Q: What does r²SCAN+rVV10 give for AlVO4 (space group P-1)?
A: The unit cell volume is 420.5 Å³, the number of atoms in the cell is 36 and the volume per atom is 11.68 Å³.

Q: What does DFT-PBEsol give for RbBO2 (space group Fd-3m)?
A: The unit cell volume is 338.9 Å³, the number of formula units Z is 8 and the volume per atom is 10.59 Å³.